First-principles data

When Fe7Ge in No. 229 is calculated with phonons alone in PBEsol, with the spins held in order, at 300 K, the phonon contribution to the electrical resistivity at room temperature is 28.96 micro-ohm cm and the electron mean free path due to electron-phonon scattering at room temperature is 4.8 nm.